Computed values

Crystal, Symmetry, Functional, Ratio of the lowest phonon gap's upper edge to its lower (1 if there is no gap) by a learned potential, Zero-point energy by a learned potential [meV per atom], Vibrational entropy at 298 K by a learned potential [J/(mol K)]
SrHfSnS5, Pbam, "PET-MAD, harmonic, on a structure that the potential relaxed and DFT didn't", 1, 35.3, 260.0
Ba3P4, Fdd2, "a learned potential, harmonic, on a structure that the potential relaxed and DFT didn't", 1.04, 31.1, 250.6
Rb3Fe2GaO6, P21, "a learned potential, harmonic, on a structure that the potential relaxed and DFT didn't", 1.37, 53.3, 338
CsVWO6, Cc, "a learned potential, harmonic, on a structure that the potential relaxed and DFT didn't", 1.15, 69.7, 199.8
Sr2SbF, P4/nmm, "PET-MAD, harmonic, on a structure that the potential relaxed and DFT didn't", 1.09, 25.4, 157.6
Pt9Si, Cmcm, "PET-OMat, harmonic, on a structure that the potential relaxed and DFT didn't", 1.65, 23.8, 410
LaFeF6, R-3, "a learned potential, harmonic, on a structure that the potential relaxed and DFT didn't", 1.02, 52.0, 190.4
Sn2IrO6, Pmn21, "PET-OMat, harmonic, on a structure that the potential relaxed and DFT didn't", 1.07, 70.3, 162.0
BaSr3SnS5, P1, "a learned potential, harmonic, on a structure that the potential relaxed and DFT didn't", 1, 28.2, 363
KNi3Ge2, P63/mmc, "a learned potential, harmonic, on a structure that the potential relaxed and DFT didn't", 1.04, 30.5, 209.4
Ga4N3, C2/m, "a learned potential, harmonic, on a structure that the potential relaxed and DFT didn't", 1.04, 62.4, 143.5
Zn2TiMoN4, R3m, "PET-MAD, harmonic, on a structure that the potential relaxed and DFT didn't", 1.05, 70.9, 141.6
Ge3Sb4, P21/m, "PET-MAD, harmonic, on a structure that the potential relaxed and DFT didn't", 1, 25.5, 281.4
MoAu5P4, P-1, "PET-MAD, harmonic, on a structure that the potential relaxed and DFT didn't", 1.03, 35.8, 359
ZrNb2O5, R-3, "PET-OMat, harmonic, on a structure that the potential relaxed and DFT didn't", 1.01, 64.2, 150.4
Zn2HfO4, Pnnm, "PET-MAD, harmonic, on a structure that the potential relaxed and DFT didn't", 1, 61.9, 149.1
Ca2Ti3O8, C2/m, "a learned potential, harmonic, on a structure that the potential relaxed and DFT didn't", 1, 71.0, 222
Y3CuO5, P21/m, "PET-MAD, harmonic, on a structure that the potential relaxed and DFT didn't", 1, 57.4, 204.3
CuNOF4, Cc, "a learned potential, harmonic, on a structure that the potential relaxed and DFT didn't", 1.06, 69.5, 184.1
Ca2La3Ge5, P21/c, "PET-MAD, harmonic, on a structure that the potential relaxed and DFT didn't", 1, 22.8, 405
Mg3Cd2O5, P21/m, "PET-MAD, harmonic, on a structure that the potential relaxed and DFT didn't", 1, 61.0, 200
V2NiCu, P21/m, "PET-OMat, harmonic, on a structure that the potential relaxed and DFT didn't", 1, 36.2, 115.6
Sr3La2As4, C2/m, "PET-MAD, harmonic, on a structure that the potential relaxed and DFT didn't", 1, 21.5, 375.3
Cr2SiOSe4, R3m, "PET-OMat, harmonic, on a structure that the potential relaxed and DFT didn't", 1.05, 44.9, 240.8
Ta3O4N, P63/m, "PET-MAD, harmonic, on a structure that the potential relaxed and DFT didn't", 1.02, 69.5, 151.2
LaTa2NbN6, Cm, "PET-MAD, harmonic, on a structure that the potential relaxed and DFT didn't", 1, 66.0, 216
BaAuInO4, Pnna, "PET-MAD, harmonic, on a structure that the potential relaxed and DFT didn't", 1.03, 55.0, 176.4
LaFe4Si2, P63/mmc, "PET-OMat, harmonic, on a structure that the potential relaxed and DFT didn't", 1.13, 40.6, 189.0
BaZnTi2N4, P4/nmm, "PET-MAD, harmonic, on a structure that the potential relaxed and DFT didn't", 1, 63.1, 170.4
SrCaPb2O6, R3, "a learned potential, harmonic, on a structure that the potential relaxed and DFT didn't", 1.04, 55.8, 231
Au2SnO4, Amm2, "PET-MAD, harmonic, on a structure that the potential relaxed and DFT didn't", 1.12, 61.7, 168.7
IrAg, P4/nmm, "PET-MAD, harmonic, on a structure that the potential relaxed and DFT didn't", 1, 21.4, 83.8